Compound & Symmetry & Theory & Result \\
\hline
Sn3Pd12Mn & P4/mmm & r²SCAN & magnetisation 0.23 T; spin polarisation at Fermi level -9 % \\
TiNiBaS3 & Cmcm & r²SCAN & magnetisation 0.010 T; spin polarisation at Fermi level 56 % \\
AlGa2Y6 & P-62m & r²SCAN & magnetisation 0.16 T; spin polarisation at Fermi level 65 % \\
LaYGe2 & Amm2 & r²SCAN & magnetisation 0.027 T; spin polarisation at Fermi level 3 % \\
C14 Ni3Ti2Si & - & r²SCAN & magnetisation 0.26 T; spin polarisation at Fermi level 42 % \\
La6FeGe2S14 & P3 & r²SCAN & magnetisation 0.086 T \\
EuCr2P4O14 & P-1 & r²SCAN+U & magnetisation 0.61 T; spin polarisation at Fermi level 100 % \\
RuSrBa2O6 & I4/m & r²SCAN & magnetisation 0.15 T; spin polarisation at Fermi level 100 % \\